[hybrid DFT (HSE06)] wolframite-type gallium tantalate, biaxial ε∥ = +1%, (010) plane: computed smallest direct gap = 5.342 eV, energy relative to the unstrained cell = 2.544 meV/atom, mean in-plane stress, positive in tension = 3.827 GPa
[r2SCAN+rVV10] C6H12N2Te4Sn (space group C2/c): computed smallest direct gap = 1.797 eV